First-principles data

BaCo2N2, thin film exposing the (101) face, approximately 8 Å thick, indexed in the ordered unit cell, with Fe on the outermost Co sites; BEEF-vdW (remark: doubtful); workfunction 3.50 eV